First-principles data

r2SCAN+U predicts that NaCrO₅P (C2/c) has a minimum P–O interatomic distance of 1.54 Å, a minimum Cr–O interatomic distance of 1.78 Å and a minimum Na–O interatomic distance of 2.28 Å.

DFT (r2SCAN) gives GaNiV₂ (Immm) a magnetization M of 0.00 Bohr magnetons per atom.

BEEF-vdW gives an Au substitutional in fcc iron (1 in 27) a DOS within ~0.4 eV of E_F of 1.140 states/eV per atom, a spin polarisation in the vicinity of the Fermi level of -69.36 %, a net spin magnetic moment per cell of 68.36 Bohr magnetons and a largest local spin magnetic moment μ_spin of 2.651 Bohr magnetons.

r2SCAN+rVV10 gives Bi₂Ag₆Ba (P4/mmm) a 5p orbital population per Ba atom (occupied states) of 6.0, a band center ε_5p − E_F of occupied Ba states of -14.19 eV, a 4d orbital population per Ag atom (occupied states) of 9.9, a band center ε_4d − E_F of occupied Ag states of -4.75 eV, a 6s orbital population per Bi atom (occupied states) of 1.8 and a band center ε_6s − E_F of occupied Bi states of -11.03 eV.

DFT (r2SCAN) predicts that ScHf2Fe3 (P4/mmm) has a shear elastic modulus of 92.6 GPa, a modulus of elasticity of 233 GPa, a Poisson ratio (ν) of 0.26, a mass per unit volume of 10.4 g/cm3, a hydrostatic bulk modulus of 163 GPa and an A^U of 0.34.

DFT (r2SCAN) gives MoTiB₃ (Cmcm) a single-crystal elastic constant C11 of 485 GPa, a single-crystal elastic constant C12 of 179 GPa, a single-crystal elastic constant C13 of 140 GPa, a single-crystal elastic constant C22 of 610 GPa, a single-crystal elastic constant C23 of 124 GPa and a single-crystal elastic constant C33 of 646 GPa.

DFT (PBEsol) gives a neutral Br interstitial in Fr2LaAgBr6 (Fm-3m) (40-atom cell) (remark: doubtful) a net spin magnetic moment per cell of 0.000 Bohr magnetons and a largest local spin magnetic moment μ_spin of 0.000 Bohr magnetons.

DFT (PBEsol) predicts that AlCu₂BSe₄ (I4̄) (+1.5% uniaxial strain along [001]) has a cell volume per atom of 18.9 Å³ per atom.

r2SCAN+U gives Ce₂SeF₄ (R3̄m) a K/G of 2.27, a speed of longitudinal sound waves of 5.05 km/s, a shear-wave speed c_s of 2.66 km/s, a Debye velocity of 2.98 km/s, a Debye temperature T_D of 349 K and a lower limit of lattice thermal conductivity of 0.89 W m⁻¹ K⁻¹.

r2SCAN with HSE06 band edges predicts that a Mo substitutional on vanadium in wolframite-type indium vanadate (P2/c) (remark: further charges may be stable) has a number of unpaired electrons (q = +1) of 0.00 and a number of unpaired electrons (q = 0) of 1.

DFT (r2SCAN) gives Sc₆SiAs₂Te₃ (C2/m) a ρλ along the worst axis of 38.1 ×10⁻¹⁶ Ω m².

r2SCAN+rVV10 gives C₂₀H₃₂Cl₂MnN₄O₁₂ (P1̄) a 2p orbital population per N atom (occupied states) of 2.1, an occupied N 2p band center relative to the valence band maximum of -7.92 eV, a 1s orbital population per H atom (occupied states) of 0.5, an occupied H 1s band center relative to the valence band maximum of -7.92 eV, a 3d orbital population per Mn atom (occupied states) of 5.2 and an occupied Mn 3d band center relative to the valence band maximum of -1.55 eV.

r2SCAN+U shifted to the HSE06 gap gives ULiNa₂Cl₆ (R3) a direct absorption onset at α = 1 μm⁻¹ of 3.41 eV, a calculated offset of the absorption onset above the band gap of 0.01 eV, a direct absorption onset at α = 10 μm⁻¹ of 3.73 eV, a coefficient of direct absorption for 589 nm light of 0.00 per μm and a theoretical maximum power conversion efficiency of a 0.5 μm thick solar cell from direct absorption of 1.6 %.

DFT (r2SCAN) predicts that Zr3Al4C6 (R-3m) has an unscreened intraband plasma energy of 2.61 eV, a lowest of the three principal unscreened plasma energies of 0.92 eV, a lowest bulk plasmon energy of 20.04 eV, an α_s (opaque sample) of 62 %, a T_vis of a 10 nm film of 55 % and a hyperbolic spectral bandwidth Δ(ħω) of 0.12 eV.

DFT (r2SCAN) predicts that CaPdGa3 (Cmcm) has a ⟨q_Bader⟩(Ca) of 1.41 e, a ⟨q_Bader⟩(Pd) of -0.96 e and a ⟨q_Bader⟩(Ga) of -0.15 e.

r2SCAN+rVV10 predicts that copper antimony diselenide (R3m) has a ρλ along the worst axis of 83.7 ×10⁻¹⁶ Ω m².

hybrid DFT (HSE06) predicts that CoCuTeO₆ (Pc) has an ε_∞ of 6.96, an index of refraction (n) of 2.64, a birefringence of 0.232, a normal-incidence reflectance below the band gap of 0.203 and an α_el of 14.3 Å³ per formula unit.

r2SCAN+U predicts that AlNiF₅ (Immm) has a ⟨q_Bader⟩(Ni) of 1.55 e, a ⟨q_Bader⟩(Al) of 2.65 e and a ⟨q_Bader⟩(F) of -0.84 e.

r2SCAN+SOC predicts that NiRh (P4/mmm) has a DOS within ~0.2 eV of E_F of 1.456 states/eV per atom.

hybrid DFT (HSE06) predicts that CdSiGeO₅ (C2/c) has a lowest zone-center optical phonon frequency (negative if imaginary) of 38.43 cm⁻¹.

hybrid DFT (HSE06) gives Ag₂TmDyTe₄ (Cmm2) (remark: 4f levels left out) a calculated bandgap of 1.40 eV.

In the lab, Al0.40In0.60N (alloy, P63mc) shows an optical gap of 2.3 eV (film, 298 K, apparent gap, high residual carrier concentration, optical transmittance). DFT (PBEsol) predicts that Al₂In₃N₅ (R3m) has a calculated E_g^dir of 0.269 eV.

DFT (r2SCAN) predicts that In₃Pt₁₂Zr (P4/mmm) has a real relative permittivity (n² − k²) at 633 nm of 6.4 and an absorptive part ε_2 of the complex permittivity for 633 nm light of 39.

hybrid DFT (HSE06) gives RhFeO₄ (P2₁/c) a calculated bandgap of 0.00 eV.

DFT (r2SCAN) predicts that NiCu₂Te₄ (Imma) has a local magnetic moment on Ni of 0.24 Bohr magnetons.

hybrid DFT (HSE06) predicts that the Mo self-interstitial in zirconium molybdate (C2/m) has a (6+/5+) level relative to the valence band maximum of 1.05 eV, a (6+/5+) level's depth below the conduction band minimum of 3.38 eV, a (5+/4+) level relative to the valence band maximum of 2.24 eV, a (5+/4+) level's depth below the conduction band minimum of 2.18 eV, a (4+/3+) level relative to the valence band maximum of 2.61 eV and a (4+/3+) level's depth below the conduction band minimum of 1.82 eV.

DFT (r2SCAN) gives Li₅La (F4̄3m) a ν_H of 0.281, a polycrystalline longitudinal elastic wave velocity v_l of 3.759 km/s, an isotropic aggregate V_S of 2.075 km/s and a θ_D from the mean sound velocity of 239.8 K.

DFT (r2SCAN) predicts that ZnRh₂Mo (P4/mmm) has a T_c (μ* = 0.10) of 2.2 K and a T_c (μ* = 0.16) of 0.64 K.

DFT (r2SCAN) predicts that TlPdGd (P6̄2m) has a ⟨q_Bader⟩(Gd) of 1.55 e, a ⟨q_Bader⟩(Pd) of -1.09 e and a ⟨q_Bader⟩(Tl) of -0.47 e.

DFT (r2SCAN) predicts that Cu₃CsO₂ (P3̄m1) has an energy above the convex hull of 0.0 meV atom⁻¹, an E_coh per atom of 3.83 eV/atom and a mass per unit volume of 4.68 g/cm3.

r2SCAN+DMFT at 600 K with a fixed double counting predicts that Th6Mn23-type Fe₂₃Lu₆ has a magnetic-ion PDOS normalized to the total DOS at the poorer DMFT gap edge (0 when the gap is absent or determined by a wide band) of 0.00 % and an average long-lived magnetic moment of the Fe atoms from DMFT of 1.24 Bohr magnetons.

r2SCAN+rVV10 predicts that C5H5CuN4 (Pca21) has a ⟨q_Bader⟩(Cu) of 0.78 e, a ⟨q_Bader⟩(C) of 0.69 e, a ⟨q_Bader⟩(N) of -1.36 e and a ⟨q_Bader⟩(H) of 0.24 e.